First-principles data

Task: estimate the r2SCAN with HSE06 band edges result for C$_{\mathrm{i}}$ in Al$_{4}$SiC$_{4}$ [P6$_{3}$mc, #186] (optimal growth conditions for forming the defect) (remark: further charges may be stable).
Answer: formation energy with Fermi level at valence band top (charge -2) 6.27 eV